Calculations on Cr2MnZnN (Amm2) with DFT-r2SCAN yield a field gradient Vzz (Cr) of -5.46 ×10²¹ V/m², a field gradient's asymmetry (Cr) of 0.07, a quadrupole coupling size (Cr) of 19.8 MHz, a highest NQR line (Cr) of 9.91 MHz, a field gradient Vzz (Mn) of -6.76 ×10²¹ V/m² and a field gradient's asymmetry (Mn) of 0.25.